First-principles data

| crystal | symmetry | case | functional | result |
|---|---|---|---|---|
| Sn2AsSe | I41/amd | - | r2SCAN+rVV10 | states at the Fermi level per eV per atom of its element (Sn 5s) 0.16; states at the Fermi level per eV per atom of its element (Sn 5p) 0.19; states at the Fermi level per eV per atom of its element (As 4s) 0.033; states at the Fermi level per eV per atom of its element (As 4p) 0.38; states at the Fermi level per eV per atom of its element (Se 4p) 0.23 |
| L21 NbRu2Al | - | +1.6% uniaxial strain along [001] | optB86b-vdW | calculated band gap 0.00 eV |
| Sc5CuZn4 | P4/mmm | - | r²SCAN | absorption of a small sphere in water (400 to 700 nm) 19 μm²/μm³; absorption of a small sphere in water (700 to 1350 nm) 8.9 μm²/μm³ |
| AgNO3 | Pbca | electrons | r2SCAN + SOC | highest power factor over relaxation time (300 K) 4.2 ×10¹⁰ W/(m K² s); highest power factor over relaxation time (600 K) 9.4 ×10¹⁰ W/(m K² s); highest power factor over relaxation time (900 K) 12 ×10¹⁰ W/(m K² s) |